Compound  Space group  Theory  Remark  Result
cubic cesium manganese fluoride  -  r2SCAN  not the ground state  unit cell volume (Z = 1) 80.88 Å³; volume per atom 16.18 Å³
AgGaTe2 (silver gallium telluride)  No. 122  r²SCAN+rVV10  -  conventional cell volume 482.7 Å³; number of formula units Z 4
YGa2  P6/mmm  PET-OMATPES (a learned potential that was trained on r²SCAN), at its own relaxed structure and not DFT's  -  conventional cell volume 62.46 Å³; number of atoms in the cell 3
NbW2  No. 67  LAK  -  cell volume 204.5 Å³; number of atoms in the cell 12